According to r²SCAN, tetragonal ZrHfN2 (P4/mmm) has a cell volume V of 47.28 Å³, a number of formula units Z of 1 and a volume per atom of 11.82 Å³.
At the GGA-PBEsol level, tetragonal BaLaBi (I4/mmm) shows a cell volume V (12 atoms) of 457.2 Å³.
At the HSE12s level, monoclinic TaNb4Fe (C2/m) (remark: doubtful) shows a cell volume V of 209.8 Å³ and a number of formula units Z of 2.
At the r²SCAN level, Fe3Co4Zn (I41/amd) shows a cell volume V of 363.8 Å³ and a number of atoms in the cell of 32.
At the r²SCAN level, orthorhombic GaAl3As3Sb (Pmm2) shows a cell volume V of 195.3 Å³ and a number of atoms in the cell of 8.
At the r2SCAN+rVV10 level, double perovskite Cs2BiCuCl6 shows a cell volume V of 1128 Å³ and a number of formula units Z of 4.
According to r2SCAN+D3(BJ)+SOC, trigonal Ti2TaNb3 (P3m1) has a cell volume V of 104.2 Å³ and a number of formula units Z of 1.
At the r²SCAN level, orthorhombic TiVWB3 (Pmn2_1) shows a cell volume V (Z = 4) of 237.1 Å³ and a volume per atom of 9.880 Å³.
At the PET-OMAD-S (machine-learned potential) level, hexagonal NbMoRuC (P-6m2) shows a cell volume V (8 atoms) of 104.3 Å³ and a volume per atom of 13.04 Å³.
At the Tersoff (force field) level, wurtzite SiGe (P6_3mc) shows a cell volume V of 85.09 Å³ and a number of formula units Z of 2.
According to GGA-PBE, cubic LaPb3 (Pm-3m) has a cell volume V (4 atoms) of 122.7 Å³.
According to HSE06+D3, C5H8O3 (C2/c) has a cell volume V of 544.9 Å³ and a number of atoms in the cell of 64.
At the r²SCAN level, triclinic CuHf2O5 (P-1) shows a cell volume V of 201.6 Å³ and a number of formula units Z of 2.
At the GGA-PBEsol level, orthorhombic In2Te (Fmm2) shows a cell volume V (Z = 4) of 353.0 Å³.
According to r2SCAN+rVV10, PbSiN2 (P3m1) has a cell volume V of 60.62 Å³, a number of formula units Z of 1 and a volume per atom of 15.15 Å³.
According to MACE-MPA-0 (machine-learned potential), tetragonal CoGa3 (P4_2/mnm) has a cell volume V of 250.5 Å³, a number of formula units Z of 4 and a volume per atom of 15.65 Å³.
According to r²SCAN, orthorhombic ZrSi7 (Cmcm) has a cell volume V (Z = 4) of 623.4 Å³.
At the r2SCAN+rVV10 level, orthorhombic Li2SiTeO6 (Pnn2) shows a cell volume V (20 atoms) of 184.0 Å³.
According to r2SCAN+rVV10, tetragonal ThNTe (I4/mmm) has a cell volume V of 297.6 Å³ and a number of formula units Z of 4.
According to GGA-PBEsol, rhombohedral BaNbP2 (R-3m) has a cell volume V (hexagonal axes, 12 atoms) of 259.2 Å³.
According to r²SCAN, trigonal La2O2Te (P-3m1) has a cell volume V (Z = 1) of 113.3 Å³ and a volume per atom of 22.66 Å³.
According to MACE-MPA-0+D3(BJ) (machine-learned potential), cubic ZrPdSn (F-43m) has a cell volume V (12 atoms) of 252.6 Å³.
According to SevenNet-0 (machine-learned potential), orthorhombic In5N2Sb3 (Immm) (remark: doubtful: the cells may differ in a second way, such as a distortion that only some of them made, so their differences needn't come from the stated change) has a cell volume V (Z = 2) of 464.7 Å³.
According to GGA-PBEsol, orthorhombic HfTiSi2 (Pmc2_1) has a cell volume V of 125.6 Å³ and a number of formula units Z of 2.
At the PET-OMat-S (machine-learned potential) level, tetragonal Sc4FeAl3 (P4/mmm) shows a cell volume V (Z = 1) of 146.9 Å³ and a volume per atom of 18.36 Å³.
At the r2SCAN+U level, tetragonal CrGe2O6 (P4_2/mnm) shows a cell volume V of 168.5 Å³, a number of atoms in the cell of 18 and a volume per atom of 9.360 Å³.
According to N12, cubic LiMgPtSb (F-43m) has a cell volume V (Z = 4) of 265.5 Å³ and a volume per atom of 16.59 Å³.
At the LDA level, tetragonal Cu8Sn (I4/mmm) shows a cell volume V of 214.8 Å³ and a number of formula units Z of 2.
According to r²SCAN, tetragonal Nb2RuPtSn2 (I-42d) has a cell volume V (24 atoms) of 478.8 Å³.
At the r²SCAN level, monoclinic Cs2S5O16 (P2_1) shows a cell volume V (Z = 2) of 765.4 Å³.
According to PBE+D3(BJ), trigonal Mo4S5SeTe2 (P3m1) has a cell volume V of 228.3 Å³ and a number of formula units Z of 1.
At the r²SCAN level, trigonal Cr2SbAsO6 (P-3) shows a cell volume V of 290.4 Å³, a number of atoms in the cell of 20 and a volume per atom of 14.52 Å³.